DFT results

1. CoNiSi4 (R-3m): GFN1-xTB (tight binding) volume of the conventional unit cell (hexagonal axes, Z = 3) 255.2 Å³, volume per atom 14.18 Å³
2. LiMn3O4 (I-42m): r2SCAN+U unit cell volume (Z = 2) 182.7 Å³
3. Ni$_3$Cu$_3$Sb$_2$ (P$\bar{4}$m2): r²SCAN cell volume V 106.9 Å³, number of atoms in the cell 8, volume per atom 13.36 Å³
4. Cr$_2$Pd$_3$Ir$_3$ (Fmmm): r²SCAN volume of the unit cell 453.0 Å³, number of atoms in the cell 32
5. Sr$_2$AgGe$_3$(PO$_4$)$_6$ (P1): r2SCANh volume of the conventional unit cell (Z = 1) 436.3 Å³
6. Y$_2$PtO$_5$ (Immm): r²SCAN conventional cell volume 211.4 Å³, number of formula units Z 2, volume per atom 13.21 Å³
7. Tl (P6$_3$/mmc): r²SCAN (remark: doubtful) volume of the unit cell (2 atoms) 60.47 Å³, volume per atom 30.23 Å³
8. rock-salt GaAs (Fm-3m): r2SCAN+rVV10 conventional cell volume 149.5 Å³, number of atoms in the cell 8
9. MoSi$_2$ (Pnma): MS0 unit-cell volume (Z = 4) 168.9 Å³
10. RbAgHfTeSe$_2$ (P2$_1$/m): r2SCAN+rVV10 unit cell volume (Z = 2) 335.5 Å³
11. Fe$_2$Ru(CN)$_6$ (P$\bar{3}$1m): r²SCAN cell volume V (Z = 1) 204.0 Å³, volume per atom 13.60 Å³
12. Li$_5$MgIn$_2$ (P4$_2$/mcm): r²SCAN unit cell volume (Z = 2) 302.1 Å³
13. SrPd$_2$Sb (Pnma): GGA-PBEsol cell volume (Z = 4) 349.8 Å³
14. InNbO$_4$ (C2/m): MACE-MPA-0 (machine-learned potential) unit cell volume 357.1 Å³, number of atoms in the cell 24
15. KBeBO$_3$ (Cc): r2SCAN+rVV10 conventional cell volume (24 atoms) 320.4 Å³, volume per atom 13.35 Å³
16. SnRuSr2O6 (P4/mmm, #123): PET-OMat-S (machine-learned potential) (remark: not the ground state) volume of the conventional unit cell 132.4 Å³, number of formula units Z 1, volume per atom 13.24 Å³
17. CoNi$_5$ (P4/mmm): EAM (force field) cell volume V 65.64 Å³, number of atoms in the cell 6
18. La$_2$ZrRh$_4$Sb$_3$ (P$\bar{4}$m2): r²SCAN unit cell volume 217.0 Å³, number of formula units Z 1
19. HfTeSe$_4$ (C2/m): r2SCAN+D3(BJ) conventional cell volume (Z = 2) 320.0 Å³, volume per atom 26.67 Å³
20. Ta$_5$Ru (C2/m): r²SCAN unit cell volume (12 atoms) 205.7 Å³, volume per atom 17.14 Å³
21. PbSrFeBiO$_6$ (F$\bar{4}$3m): r²SCAN (remark: not the ground state; doubtful) cell volume V 538.1 Å³, number of formula units Z 4
22. YAuIn (P$\bar{6}$2m): PET-OMAD-S (machine-learned potential) volume of the conventional unit cell (9 atoms) 199.3 Å³, volume per atom 22.14 Å³
23. CsKKr$_4$Te (P$\bar{6}$m2): r²SCAN volume of the unit cell 313.5 Å³, number of atoms in the cell 7, volume per atom 44.79 Å³
24. Na$_2$Ge$_4$O$_9$ (Pca2$_1$): GGA-PBEsol cell volume (60 atoms) 735.8 Å³, volume per atom 12.26 Å³